Calculated properties

crystal, space group, method, result
orthorhombic ErP₅O₁₄, -, DFT (r2SCAN), volume of the unit cell 984.0 Å³; number of formula units Z 4; volume per atom 12.30 Å³
Ge₃Si, "P4̄m2, no. 115", PET-OMAD-S (machine-learned potential), cell volume (4 atoms) 87.84 Å³
Mg₂SrO₃, "Immm, no. 71", DFT (r2SCAN), unit cell volume 146.5 Å³; number of formula units Z 2
Mg4SnSe4Te, R3m, DFT (PBE), "unit cell volume (hexagonal axes, Z = 3) 700.6 Å³"
PtLiRbF₆, "P3̄1m, no. 162", AM05, conventional cell volume 288.1 Å³; number of atoms in the cell 18
Al₄IrSrSi₂, "P4/mmm, no. 123", hybrid DFT (HSE06), volume of the conventional unit cell 147.3 Å³; number of formula units Z 1
Ga2TeS, Fmmm, DFT (r2SCAN), volume of the unit cell 816.9 Å³; number of atoms in the cell 32; volume per atom 25.53 Å³
Pt₂GeSi, "Pmma, no. 51", DFT (r2SCAN), unit cell volume 122.5 Å³; number of formula units Z 2
Cd₃Ag₂Cl₈, "C2/m, no. 12", r2SCAN+rVV10, unit cell volume 628.4 Å³; number of atoms in the cell 26; volume per atom 24.17 Å³
HgCdSTe, "P3m1, no. 156", PET-OMat-S+D3(BJ) (machine-learned potential), cell volume 240.4 Å³; number of formula units Z 2; volume per atom 30.05 Å³
gamma-CuTi-type AgZr, -, r2SCAN+rVV10, cell volume (4 atoms) 79.00 Å³; volume per atom 19.75 Å³
Sn₂SrBaO₄, "Pmm2, no. 25", hybrid DFT (HSE06), cell volume 184.9 Å³; number of atoms in the cell 8
B₅N₃As₂, "Imm2, no. 44", DFT (r2SCAN), cell volume 174.2 Å³; number of atoms in the cell 20
NiNbGe, "P4/nmm, no. 129", DFT (r2SCAN), unit cell volume 85.48 Å³; number of atoms in the cell 6
SrInAs, P-6m2, TM, volume of the unit cell (3 atoms) 83.40 Å³; volume per atom 27.80 Å³
CaReO₄Cl·2H₂O, "Cmcm, no. 63", DFT (r2SCAN), unit cell volume (52 atoms) 664.0 Å³